First-principles data

Cl₆KMgRh [P312, No. 149] / G0W0+BSE / spectral position of the lowest-energy bright exciton: 4.227 eV
rhombohedral In₂O₃ (0001) surface, outermost layer In, subsurface 3 O, from the bulk band edges / DFT-r2SCAN / valence band maximum below the vacuum level: 6.66 eV; vs measured: In2O3 (Ia-3): surface ionisation energy = 8.15 eV
CrKP₂S₂Se₅ [C2, No. 5] / r²SCAN+rVV10 / computed band gap Eg: 1.83 eV
IrLa₅Se₄ [I4/mmm, No. 139] / r²SCAN+rVV10 / Re εr at 633 nm wavelength: 3.1 / imaginary dielectric function ε2(633 nm): 4.4
As₂GeTe₄ [R3̄m, No. 166] / r²SCAN+rVV10 / a-axis length: 4.088 Å / c: 40.43 Å; vs measured: a = 4.083, c = 40.38 Å (trigonal)
CrHf₂K₂S₆ [C2/m, No. 12] / r²SCAN shifted to the HSE06 gap / long-wavelength limit of the optical refractive index n∞: 2.43 / electronic contribution to the dielectric constant: 5.91 / real refractive index (589 nm): 2.44 / double refraction at long wavelengths: 0.529 / optical birefringence at 589 nm: 0.570 / photon energy hν at the 1 per micron onset of direct absorption: 1.59 eV
Ge₃La₂Pt₄Zn [P4̄m2, No. 115] / DFT-r2SCAN / ρ × λ (worst axis): 45.6 ×10⁻¹⁶ Ω m²
Pb₂Pd₃Sb [P6₃/mmc, No. 194] / DFT-PBEsol / B0: 107 GPa
F₆MgTi [Fm3̄m, No. 225] / DFT-r2SCAN / formation enthalpy: -3.76 eV/atom
O₁₁Sm₂Te₄ [C2/c, No. 15] / DFT-r2SCAN (remark: 4f levels left out) / energy above the convex hull: 0.0 meV per atom / D_calc: 6.39 g/cm3 / formation enthalpy with spin-orbit coupling: -1.968 eV/atom
NiPd₃Pt₂ (103) surface [P4/mmm, No. 123] / DFT-r2SCAN / electron work function: 5.21 eV
Cd₃SSe₅Sn₃ [P3m1, No. 156] / DFT-PBEsol / formation enthalpy: -0.36 eV/atom
Rb4Mg3H10 [Cmce], Er on Mg's site, site 8f at 0 0.12 0.84 / DFT-HSE06 (remark: 4f levels left out) / (0/+1) level relative to the valence band maximum: 3.05 eV / donor ionization energy (0/+1): 1.41 eV / acceptor ionization energy (−1/0): 4.15 eV / (−1/0) level's depth below the conduction band minimum: 0.32 eV
ordered Sr₂AsCl₀.₅Br₀.₅ [P2/m, No. 10], +2% (100) biaxial strain / DFT-r2SCAN / min. optical phonon freq. at Γ (imag. as negative): 46.10 cm-1 / average ε∞: 5.022 / directionally averaged long-wavelength refractive index: 2.241
SiOxNy glass (N/(N+O) = 0.69) / r²SCAN+rVV10 (remark: a learned potential made the glass) / Cahill minimum lattice thermal conductivity at 300 K: 1.5 W/mK / high-temperature limit of the Cahill-Pohl minimum thermal conductivity: 2.1 W/mK / longitudinal sound velocity vl: 9.05 km s⁻¹ / transverse sound velocity vt: 5.23 km s⁻¹
L12 InPt₃, ε_[001] = +1.2%, uniaxial / DFT-HSE06 / min. optical phonon freq. at Γ (imag. as negative): 102.8 cm-1
Ca4MgSe5 [R-3m], at 300 K / r²SCAN+rVV10 / cubic-to-harmonic force ratio in percent at classical thermal displacements: 19 / 100 × τ_4ph⁻¹/τ_total⁻¹ for heat-carrying modes: 12 / off-diagonal contribution to lattice thermal conductivity in percent: 6
cubic SrTiO₃(100)/tetragonal BaMoO₄(001) junction / r²SCAN+rVV10 / interfacial work of separation: 1.19 J m-2 / shortest interatomic distance across the interface: 2.18 Å / interfacial dipole: 0.731 eV
Al₂Au₂Mg [Pmmn, No. 59] / DFT-r2SCAN / Re εr at 633 nm wavelength: -6.2 / imaginary dielectric function ε2(633 nm): 19
La₅Tl₃ [I4/mcm, No. 140] / DFT-r2SCAN / density of states at the Fermi level: 0.72 per eV per atom
Ba₂LaMg₉ [R3̄m, No. 166] / DFT-r2SCAN / G: 12.8 GPa / elastic modulus: 33.5 GPa / Poisson's ratio (μ): 0.31 / D_calc: 2.91 g/cm3 / bulk modulus under hydrostatic loading: 28.9 GPa / universal anisotropy factor AU: 0.22
La7Zn3N2 [Cmmm] / DFT-r2SCAN / N 2p orbital occupancy per atom: 3.9 / occupied N 2p band centre relative to EF: -3.16 eV
Cd₂HO₅P [P1̄, No. 2] / DFT-r2SCAN / energy above the convex hull: 9 meV per atom / cohesive energy Ec: 4.25 eV/atom / D_calc: 4.73 g/cm3
CsH₂PtRb [R3m, No. 160], H vacancy (V_H), at (0, 0, 0.83), Wyckoff 3a / r²SCAN+rVV10 with HSE06 band edges / no. of unpaired e⁻ (charge +1): 0.00 / no. of unpaired e⁻ (charge 0): 1 / no. of unpaired e⁻ (charge -1): 0.00
Ba8Ni2Cu [C2/m] / DFT-r2SCAN / ⟨q_Bader⟩(Ba): 0.60 e / ⟨q_Bader⟩(Ni): -1.60 e / ⟨q_Bader⟩(Cu): -1.62 e
HNdO₅S [P2₁/c, No. 14], Ca atom occupying a Nd lattice site (Ca_Nd) / r²SCAN with HSE06 band edges (remark: further charges may be stable) / number of unpaired non-4f electrons (q = 0): 1 / number of unpaired non-4f electrons (q = -1): 0.00
SeZn, Cᵢ diffusion, q=0, unpaired electrons: 2 / DFT-r2SCAN (remark: If the spin changes on the way, to 0 unpaired electrons, the barrier in r2SCAN could be as low as 0.99 eV; If the spin changes on the way, to 0 unpaired electrons, the barrier in HSE06 could be as low as 0.88 eV; In r2SCAN, in the smaller cell, this record's own spin lies at only 0.86 eV at the highest saddle of the path with 0 unpaired electrons) / energy barrier for three-dimensional migration: 1.39 eV
NiV2O6 [C2/m], at 300 K / r²SCAN+U / median speed of the phonons responsible for heat conduction along the hardest heat-flow direction: 2.1 km s⁻¹ / median relaxation time τ of the heat carriers in the most thermally resistive direction: 2.6 ps
B₄La₂PdRh₅ [Pmmm, No. 47] / DFT-r2SCAN / formation enthalpy: -0.68 eV/atom
Pd₆UY (001) surface [P4/mmm, No. 123] / DFT-r2SCAN / surface energy γ: 1.60 J m-2
alpha-Al2O3 [R-3c], C on O's site next to C on O's site / PBE0 (remark: C_O–C_O(+4) may not be converged; the host may rearrange around C_O–C_O(+4); a level of C_O–C_O may be missing) / binding energy (energy cost of separating the pair) for C_O⁺² + C_O⁺² ⇌ (C_O-C_O)⁺⁴: 3.21 eV
Nb₂S₄Se₂W [P3m1, No. 156] / GFN1-xTB (tight binding) (remark: doubtful: it relaxed to a cell whose proportions differ from the given one's by over 8%) / N(E) within ~0.2 eV of EF: 1.002 states/eV per atom